{"compound": "ScTc2", "space_group": "Fd-3m", "system": "spin-orbit: if heavy", "method": "DFT (r2SCAN)", "r2SCAN logarithmically averaged phonon energy ħω_log, with the spin-orbit coupling correction if any [meV]": 14.1, "London magnetic penetration depth of the defect-free crystal [nm]": 51, "coherence length ξ of the defect-free superconductor from r2SCAN, with any correction for spin-orbit interaction [nm]": 20, "relative width of the superconducting gap distribution on the Fermi surface in r2SCAN, with any spin-orbit coupling correction [%]": 49, "λ⟨ω²⟩ (r2SCAN, with any SOC correction) [meV²]": 340}
{"compound": "TaPd6Cu", "space_group": "P4/mmm", "method": "DFT (r2SCAN)", "maximum ρλ over the transport axes [×10⁻¹⁶ Ω m²]": 13.8}
{"compound": "GdRh2Si2", "space_group": "I4/mmm", "method": "DFT (r2SCAN)", "largest sphere-integrated spin magnetisation [μ_B]": 7.14}
{"compound": "Cs2Cd3ScF12", "space_group": "R-3m", "method": "DFT (r2SCAN)", "per-atom electron population of the occupied F(2p) states": 5.7, "occupied F 2p band centre relative to E_F [eV]": -1.80}
{"compound": "CaNd3Te4", "space_group": "Pm-3m", "method": "DFT (r2SCAN)", "formation energy from the elements [eV/atom]": -1.72}
{"compound": "Ba2PdIrO6", "space_group": "C2/m", "method": "r2SCAN shifted to the HSE06 gap", "calculated absorption onset energy minus bandgap [eV]": 0.12, "direct absorption onset at α = 10 μm⁻¹ [eV]": 1.82, "α at 589 nm (direct transitions only) [per μm]": 0.63, "photovoltaic efficiency limit of a 0.5 μm film from direct optical transitions [%]": 21.7}
{"compound": "ordered In0.5Ga0.5N", "space_group": "I-42d", "system": "tin on the indium site", "method": "r2SCAN with HSE06 band edges", "(1+/0) donor level above the valence band [eV]": 1.49, "(1+/0) donor level below the conduction band [eV]": 0.01}
{"compound": "SnBiSb2", "space_group": "R-3m", "method": "r2SCAN+rVV10", "imaginary part of the interband dielectric function at 3 eV": 2.4, "imaginary part of the interband dielectric function at 5 eV": 0.81}
{"compound": "TmAgSn", "space_group": "P63mc", "system": "electron carriers", "method": "hybrid DFT (HSE06)", "highest power factor normalised by the relaxation time at 300 K [×10¹⁰ W/(m K² s)]": 1.5, "highest power factor normalised by the relaxation time at 600 K [×10¹⁰ W/(m K² s)]": 5.8, "highest power factor normalised by the relaxation time at 900 K [×10¹⁰ W/(m K² s)]": 12}
{"compound": "Ar (argon)", "space_group": "Im-3m", "system": "under an applied pressure of 2 GPa", "experiment": "Ar (solid, Fm-3m): exciton binding energy = 2.36 eV (depends on the exciton model applied); Ar (solid, Fm-3m) at ambient pressure: refractive index = 1.29 (20 K)", "method": "HSE06+BSE", "ground-state direct-exciton binding energy [eV]": 1.825, "optical gap (lowest bright exciton) [eV]": 8.750, "n_BSE(589 nm)": 1.501}
{"compound": "LaCl2Br", "space_group": "R-3m", "method": "rVV10", "softest optical mode frequency at q = 0 (negative if unstable) [1/cm]": 41.91}
{"compound": "C27H20OSe2", "space_group": "P-1", "method": "rVV10", "remark": "doubtful", "average electron effective mass [mₑ]": 3.56}
{"compound": "(NH4)3Al2(PO4)3", "space_group": "C2/c", "method": "r2SCAN + SOC", "magnitude of the valence-band spin splitting [meV]": 0.00, "α (VB spin splitting) [eV Å]": 0.00, "energy separation of the spin-split conduction bands [meV]": 0.00, "spin-splitting coefficient α_CB [eV Å]": 0.00}
{"compound": "In2S3 (diindium trisulfide)", "space_group": "I41/amd", "system": "oxygen on the sulfur site, 16h site at (0, 0.01, 0.08), under the most favorable growth conditions for the defect", "method": "r2SCAN with HSE06 band edges", "formation energy with the Fermi level at midgap [eV]": 0.60}
{"compound": "Cmc21 Gd3GaO6(110) with a Fm-3m Al(111) overlayer", "method": "r2SCAN+rVV10 with HSE06 band edges", "remark": "this method failed a lab check: a barrier's change between two metals on one substrate; 4f levels left out", "barrier height Φ_Bn [eV]": 1.13, "barrier height Φ_Bp [eV]": 4.20}
{"compound": "Li2Ti2NiPdGa2", "space_group": "P-4m2", "method": "DFT (r2SCAN)", "average electron effective mass [mₑ]": 1.80}
{"compound": "C4H14Cl2N2S2Te", "space_group": "P-1", "method": "r2SCAN+rVV10", "average net Bader charge per C atom [e]": 0.10, "average net Bader charge per H atom [e]": 0.25, "average net Bader charge per N atom [e]": -1.15, "average net Bader charge per Te atom [e]": 0.61, "average net Bader charge per S atom [e]": -0.32, "average net Bader charge per Cl atom [e]": -0.77}
{"compound": "Pd8ZnSb2", "space_group": "C2/m", "method": "DFT (r2SCAN)", "EFG V_zz (Zn) [×10²¹ V/m²]": 2.99, "asymmetry parameter of the electric field gradient at Zn": 0.73, "magnitude of e²qQ/h at the Zn site [MHz]": 8.83, "highest ν_NQR(Zn) [MHz]": 2.44, "EFG V_zz (Sb) [×10²¹ V/m²]": 6.60, "asymmetry parameter of the electric field gradient at Sb": 0.36}
{"compound": "Ba2Ag3GaAl4", "space_group": "P-4m2", "method": "DFT (r2SCAN)", "maximum ρλ over the transport axes [×10⁻¹⁶ Ω m²]": 35.8}
{"compound": "Pm-3m TiRe(100) on R-3m LaCuO2(01-12)", "method": "r2SCAN+rVV10 with HSE06 band edges", "remark": "this method failed a lab check: a barrier's change between two metals on one substrate", "barrier height Φ_Bn [eV]": 1.63, "barrier height Φ_Bp [eV]": 2.19}
{"compound": "Ga5Al2As4Sb3", "space_group": "R3m", "method": "DFT (r2SCAN)", "formation energy from the elements [eV/atom]": -0.35}
{"compound": "BaCu(PO4)F (010)", "space_group": "P212121", "system": "top layer half a plane of O, then half a plane of O, Cu, O, P, F, BaO, BaO, F, P, O, Cu, 2 O, 2 O and Cu, from the bulk band edges", "method": "DFT (r2SCAN)", "E_vac − E_VBM [eV]": 6.47}
{"compound": "CaPbFeNbO6", "space_group": "R3", "method": "a switching path (energies and Berry phases in r2SCAN+U)", "ideal switching field [MV/cm]": 1.8}
{"compound": "CdAs2 (cadmium diarsenide)", "space_group": "I4122", "method": "TASK", "calculated minimum vertical band gap [eV]": 1.748}
{"compound": "CsPaTe2Cl", "space_group": "P21/m", "method": "r2SCAN+rVV10", "formation energy from the elements [eV/atom]": -1.55}
{"compound": "CsAlSe2", "space_group": "C2/c", "method": "DFT (PBEsol)", "harmonic average of the effective mass of holes over crystal directions [mₑ]": 1.336, "polycrystalline shear modulus in the Voigt-Reuss-Hill approximation [GPa]": 7.46, "E_VRH [GPa]": 19.17, "Hill-averaged Poisson ratio": 0.284, "polycrystalline longitudinal sound velocity [km/s]": 2.495}
{"compound": "VHg", "space_group": "P21/m", "method": "vdW-DF-cx", "remark": "doubtful: it includes the strain energy of another functional's geometry", "formation energy from the elements [eV/atom]": 0.11}
{"compound": "Ca2PN3", "space_group": "Cmc21", "method": "DFT (PBEsol)", "transverse wave speed c_T in a polycrystalline solid [km/s]": 4.260, "θ_D from elastic constants [K]": 593.2}
{"compound": "K2NiTe2", "space_group": "Immm", "method": "r2SCAN+rVV10", "distance to the convex hull [meV atom⁻¹]": 36, "cohesive energy of the solid [eV/atom]": 3.14, "crystal density [g/cc]": 4.27, "formation energy with SOC [eV/atom]": -0.777}
{"compound": "Sr5Zn4Al", "space_group": "P4/mmm", "method": "DFT (r2SCAN)", "R(450 nm) [%]": 62, "R(550 nm) [%]": 62, "R(633 nm) [%]": 60, "R(650 nm) [%]": 59}
{"compound": "CsRb3K2Bi2", "space_group": "P3m1", "method": "hybrid DFT (HSE06)", "calculated smallest direct band-gap energy E_g,dir [eV]": 0.49, "calculated E_g^SOC [eV]": 0.00}
{"compound": "P42/mnm MgSb2O6(100)/Fm-3m GeTe(100) junction", "method": "r2SCAN+rVV10", "separation work [J m⁻²]": 0.96, "minimum distance across the interface d_min [Å]": 1.81, "interface dipole barrier [eV]": 1.47}